Computed values

Formula & Symmetry & Theory & Refractive index extrapolated to infinite wavelength & Electronic contribution to the dielectric constant & Refractive index at 589 nm & Long-wavelength Δn & Birefringence Δn at 589 nm & V-number \\
\hline
BaBe2H6 & C2/c, no. 15 & r2SCAN shifted to the HSE06 gap & 1.89 & 3.57 & 1.94 & 0.061 & 0.070 & 26 \\
C9H16N3O5P & P-1 & r2SCAN+rVV10 shifted to the HSE06 gap & 1.67 & 2.77 & 1.69 & 0.202 & 0.227 & 32 \\